DFT results

At the r²SCAN with HSE06 band edges level, In on Au's site in AuInS (space group P21/c) (in the growth that favours it most) shows a formation energy ΔEf with the Fermi level at the center of the bandgap of 1.08 eV.
According to Boltzmann equation in r²SCAN, Cs2RbCdGaTe4 (space group P212121, No. 19) (temperature: 300) has a directionally averaged lattice thermal conductivity κL at 300 K from the r2SCAN phonon BTE of 0.26 W/m·K, a lattice thermal conductivity along the least conductive direction at 300 K (BTE, r2SCAN) of 0.22 W/m·K, a highest-to-lowest directional ratio of lattice thermal conductivity κl at 300 K obtained by solving the BTE with r2SCAN force constants of 1.39, an average frequency-normalised phonon broadening at 300 K at the r2SCAN level of 4.2 % and a wave-like tunneling fraction of the lattice thermal conductivity at 300 K calculated with r2SCAN of 36 %.
According to r²SCAN, Ca2Al2O5 (space group Ima2, No. 46) has an electric field gradient Vzz at Ca of 2.27 ×10²¹ V/m², a η of the EFG at Ca of 0.19, a Ca quadrupolar coupling constant CQ (absolute value) of 2.24 MHz and a highest zero-field quadrupole resonance frequency of the Ca nuclei of 0.477 MHz.
At the optB86b-vdW level, LuAl (space group Pm-3m, No. 221) (-1.6% strain applied along the [001] axis) shows a density of electronic states g(E) within roughly 0.2 eV on either side of the Fermi level of 0.410 states/eV per atom, a Fermi velocity averaged over the Fermi surface of 6.358 10⁵ m/s, a strain-induced change in total energy of 0.470 meV per atom and a stress along the uniaxial loading direction (positive for tension) of -0.580 GPa.